Calculated properties

With r²SCAN, we obtain for orthorhombic YInO3 a unit cell volume (20 atoms) of 258.6 Å³.

Calculations on ZrTiN2 in P4/mmm with LDA yield a unit-cell volume of 42.24 Å³ and a number of formula units Z of 1.